tetragonal MgNi2RhN (space group P4/mmm) was studied in DFT (r2SCAN), where its magnetic moment equals 0.00 μB per formula unit.
Within RPBE, MnFeNi6 (space group P4/mmm) is found to have a magnetic moment of 10.1 μB per formula unit.
monoclinic Sr6O5S (space group C2/m) was studied in DFT (r2SCAN), where its net magnetic moment equals 0.00 μB/formula unit.
trigonal VMoSe3Te (space group P3m1) was studied in vdW-DF2, where its total spin moment equals 1.01 μB/formula unit.